Calculated properties

Q: What does DFT (r2SCAN) give for Na2YbMoO4(PO4) (space group Ibca)?
A: The energy above hull is 14 meV/atom, the cohesive energy is 5.38 eV/atom, the density is 4.30 g/cm³ and the formation energy with spin-orbit coupling is -2.622 eV/atom.

Task: estimate the r2SCAN+rVV10 result for C$_{11}$H$_{11}$IN$_{2}$O$_{2}$ (space group P$\bar{1}$).
Answer: energy above hull 292 meV/atom, cohesive energy 4.83 eV/atom, density 1.99 g/cm³ and formation energy with spin-orbit coupling -0.112 eV/atom

Task: estimate the DFT (r2SCAN) result for AlHgIO$_{6}$ (space group P$\bar{3}$1c).
Answer: energy above hull 0.0 meV/atom, cohesive energy 3.65 eV/atom, density 6.84 g/cm³ and formation energy with spin-orbit coupling -1.146 eV/atom

Task: estimate the DFT (r2SCAN) result for SnBaPoO$_{6}$ (space group P312).
Answer: energy above hull 20 meV/atom, cohesive energy 4.44 eV/atom, density 6.17 g/cm³ and formation energy with spin-orbit coupling -1.633 eV/atom

Q: What does r2SCAN+rVV10 give for ScTl$_{4}$Br$_{7}$ (space group C2/m)?
A: The energy above hull is 50 meV/atom, the cohesive energy is 3.26 eV/atom, the density is 5.96 g/cm³ and the formation energy with spin-orbit coupling is -1.200 eV/atom.

Q: What does r2SCAN+U give for Y2NiGeO6 (space group P21/c)?
A: The energy above hull is 0.0 meV/atom and the density is 6.15 g/cm³.

Q: What does r2SCAN+rVV10 give for CsRuN$_{6}$H$_{18}$Cl$_{4}$O$_{8}$ (space group R$\bar{3}$)?
A: The energy above hull is 403 meV/atom, the cohesive energy is 3.34 eV/atom and the density is 2.44 g/cm³.

Q: What does r2SCAN+U give for Ba3CrU2O9 (space group Cm)?
A: The energy above hull is 28 meV/atom and the density is 7.75 g/cm³.

Q: What does r2SCAN+U give for Ni$_{5}$Li$_{2}$O$_{10}$ (space group C2/m)?
A: The energy above hull is 53 meV/atom and the density is 4.66 g/cm³.

Task: estimate the r2SCAN+U result for MnCoIO$_{6}$ (space group P$\bar{3}$1c).
Answer: energy above hull 42 meV/atom, density 5.64 g/cm³ and formation energy with spin-orbit coupling -1.052 eV/atom

Task: estimate the DFT (r2SCAN) result for Ag$_{6}$RaF$_{12}$ (space group R$\bar{3}$m).
Answer: energy above hull 10 meV/atom, cohesive energy 3.26 eV/atom, density 6.49 g/cm³ and formation energy with spin-orbit coupling -1.724 eV/atom

Task: estimate the DFT (r2SCAN) result for PrPO4 (space group P21/c) (remark: 4f levels left out).
Answer: energy above hull 0.0 meV/atom and density 5.21 g/cm³

Task: estimate the r2SCAN+U result for CaLaFeMoO6 (space group Pc).
Answer: energy above hull 17 meV/atom and density 5.82 g/cm³

Q: What does r2SCAN+rVV10 give for C10H10N4O8U (space group P-1)?
A: The energy above hull is 213 meV/atom, the cohesive energy is 5.22 eV/atom, the density is 2.66 g/cm³ and the formation energy with spin-orbit coupling is -0.721 eV/atom.

Task: estimate the r2SCAN+U result for MnNi$_{2}$F$_{6}$ (space group P$\bar{3}$1m).
Answer: energy above hull 7 meV/atom and density 4.53 g/cm³

Q: What does r2SCAN+rVV10 give for C$_{6}$H$_{6}$Cl$_{2}$N$_{2}$Pt (space group P2$_{1}$/c)?
A: The energy above hull is 226 meV/atom, the cohesive energy is 4.81 eV/atom, the density is 3.08 g/cm³ and the formation energy with spin-orbit coupling is -0.179 eV/atom.

Q: What does r2SCAN+U give for NiSbF5 (space group P-1)?
A: The energy above hull is 85 meV/atom, the density is 4.68 g/cm³ and the formation energy with spin-orbit coupling is -2.325 eV/atom.

Task: estimate the r2SCAN+rVV10 result for CsHTe (space group Amm2).
Answer: energy above hull 12 meV/atom, cohesive energy 2.60 eV/atom, density 4.16 g/cm³ and formation energy with spin-orbit coupling -0.722 eV/atom

Task: estimate the DFT (r2SCAN) result for La2TaON3 (space group Immm).
Answer: energy above hull 88 meV/atom, cohesive energy 6.74 eV/atom, density 8.25 g/cm³ and formation energy with spin-orbit coupling -2.023 eV/atom

Q: What does DFT (r2SCAN) give for CuAg$_{2}$PO$_{4}$ (space group P1)?
A: The energy above hull is 67 meV/atom, the cohesive energy is 4.30 eV/atom and the density is 6.10 g/cm³.

Q: What does r2SCAN+rVV10 give for Bi$_{2}$Rb$_{2}$CsCl$_{9}$ (space group P$\bar{3}$m1)?
A: The energy above hull is 26 meV/atom, the cohesive energy is 3.13 eV/atom, the density is 3.83 g/cm³ and the formation energy with spin-orbit coupling is -1.687 eV/atom.

Task: estimate the r2SCAN+rVV10 result for DyBa$_{2}$TlS$_{5}$ (space group Cmc2$_{1}$) (remark: 4f levels left out).
Answer: energy above hull 0.0 meV/atom, density 5.57 g/cm³ and formation energy with spin-orbit coupling -1.893 eV/atom

Q: What does r2SCAN+rVV10 give for Ba2PoI2 (space group P-3m1)?
A: The energy above hull is 58 meV/atom, the cohesive energy is 3.91 eV/atom, the density is 5.10 g/cm³ and the formation energy with spin-orbit coupling is -1.895 eV/atom.

Q: What does DFT (r2SCAN) give for LuNaO$_{2}$ (space group R$\bar{3}$m)?
A: The energy above hull is 0.0 meV/atom, the cohesive energy is 5.83 eV/atom and the density is 7.31 g/cm³.